Calculations on CaBiO2I (space group I4mm) with AM05 yield a cell volume V (Z = 2) of 212.5 Å³.